Computed values

Task: estimate the r2SCAN meta-GGA result for Ti₂RuAl₃ (P6₃/mmc, No. 194) (remark: metallic, and in good metals electrons carry most of the heat).
Answer: bulk over shear modulus 1.53, longitudinal sound speed 7.51 km/s, transverse sound speed 4.44 km/s, mean sound speed 4.92 km/s, Debye temperature 589 K and minimum lattice thermal conductivity 1.5 W/(m K)

Task: estimate the r2SCAN meta-GGA result for Y3Ga9Al2 (Immm) (remark: metallic, and in good metals electrons carry most of the heat).
Answer: bulk over shear modulus 1.97, longitudinal sound speed 4.70 km/s, transverse sound speed 2.59 km/s, mean sound speed 2.88 km/s, Debye temperature 323 K and minimum lattice thermal conductivity 0.78 W/(m K)

Task: estimate the r2SCAN meta-GGA result for CaZn(SO₄)₂ (C2/m, No. 12).
Answer: bulk over shear modulus 1.75, longitudinal sound speed 5.83 km/s, transverse sound speed 3.32 km/s, mean sound speed 3.69 km/s, Debye temperature 476 K and minimum lattice thermal conductivity 1.3 W/(m K)

Q: What does r2SCAN+U give for Ba3Fe2RhO9 (P63mc)?
A: The bulk over shear modulus is 1.93, the longitudinal sound speed is 5.73 km/s, the transverse sound speed is 3.17 km/s, the mean sound speed is 3.54 km/s, the Debye temperature is 443 K and the minimum lattice thermal conductivity is 1.2 W/(m K).

Q: What does r2SCAN meta-GGA give for SrHgAs₂O₇ (P1̄, No. 2)?
A: The bulk over shear modulus is 2.69, the longitudinal sound speed is 4.25 km/s, the transverse sound speed is 2.12 km/s, the mean sound speed is 2.38 km/s, the Debye temperature is 293 K and the minimum lattice thermal conductivity is 0.81 W/(m K).

Task: estimate the r2SCAN meta-GGA result for Hf2NiAu3 (P4mm) (remark: metallic, and in good metals electrons carry most of the heat).
Answer: bulk over shear modulus 2.75, longitudinal sound speed 4.01 km/s, transverse sound speed 1.98 km/s, mean sound speed 2.23 km/s, Debye temperature 256 K and minimum lattice thermal conductivity 0.66 W/(m K)

Q: What does r2SCAN meta-GGA give for SrAlON (Pca2₁, No. 29)?
A: The bulk over shear modulus is 2.10, the longitudinal sound speed is 6.68 km/s, the transverse sound speed is 3.60 km/s, the mean sound speed is 4.02 km/s, the Debye temperature is 494 K and the minimum lattice thermal conductivity is 1.3 W/(m K).

Task: estimate the r2SCAN meta-GGA result for SrBi₄Ti₄O₁₅ (Cmc2₁, No. 36).
Answer: bulk over shear modulus 1.56, longitudinal sound speed 4.70 km/s, transverse sound speed 2.76 km/s, mean sound speed 3.06 km/s, Debye temperature 390 K and minimum lattice thermal conductivity 1.0 W/(m K)

Q: What does r2SCAN+U+rVV10 give for Tl₂MnF₅·H₂O (Cmcm, No. 63)?
A: The bulk over shear modulus is 2.48, the longitudinal sound speed is 2.93 km/s, the transverse sound speed is 1.50 km/s, the mean sound speed is 1.68 km/s, the Debye temperature is 209 K and the minimum lattice thermal conductivity is 0.57 W/(m K).

Q: What does r2SCAN+U give for LuFeO₃ orthoferrite?
A: The bulk over shear modulus is 2.17, the longitudinal sound speed is 6.16 km/s, the transverse sound speed is 3.29 km/s, the mean sound speed is 3.68 km/s, the Debye temperature is 493 K and the minimum lattice thermal conductivity is 1.4 W/(m K).

Task: estimate the r2SCAN+rVV10 result for CrSn3Se6 (R3) (remark: metallic, and in good metals electrons carry most of the heat).
Answer: bulk over shear modulus 3.03, longitudinal sound speed 3.80 km/s, transverse sound speed 1.82 km/s, mean sound speed 2.05 km/s, Debye temperature 207 K and minimum lattice thermal conductivity 0.48 W/(m K)

Task: estimate the r2SCAN meta-GGA result for Cu₂BeGeSe₄ (I4̄2m, No. 121).
Answer: bulk over shear modulus 2.05, longitudinal sound speed 4.69 km/s, transverse sound speed 2.55 km/s, mean sound speed 2.85 km/s, Debye temperature 311 K and minimum lattice thermal conductivity 0.73 W/(m K)

Task: estimate the r2SCAN meta-GGA result for Nb₃Pt₄Al₂ (C2/m, No. 12) (remark: metallic, and in good metals electrons carry most of the heat).
Answer: bulk over shear modulus 2.71, longitudinal sound speed 5.04 km/s, transverse sound speed 2.50 km/s, mean sound speed 2.81 km/s, Debye temperature 334 K and minimum lattice thermal conductivity 0.89 W/(m K)

Task: estimate the r2SCAN+rVV10 result for GaSe (C2/m).
Answer: bulk over shear modulus 1.62, longitudinal sound speed 2.99 km/s, transverse sound speed 1.74 km/s, mean sound speed 1.93 km/s, Debye temperature 197 K and minimum lattice thermal conductivity 0.42 W/(m K)
In experiments on GaSe (hexagonal, P63/mmc), the Debye temperature is 190 K (0 K).

Q: What does r2SCAN meta-GGA give for KBi(SO4)Cl2 (P212121)?
A: The bulk over shear modulus is 1.86, the longitudinal sound speed is 3.23 km/s, the transverse sound speed is 1.81 km/s, the mean sound speed is 2.01 km/s, the Debye temperature is 221 K and the minimum lattice thermal conductivity is 0.52 W/(m K).

Q: What does r2SCAN+rVV10 give for ordered YTe₀.₂Se₀.₈ (C2/m, No. 12) (remark: metallic, and in good metals electrons carry most of the heat)?
A: The bulk over shear modulus is 2.32, the longitudinal sound speed is 4.64 km/s, the transverse sound speed is 2.43 km/s, the mean sound speed is 2.71 km/s, the Debye temperature is 278 K and the minimum lattice thermal conductivity is 0.62 W/(m K).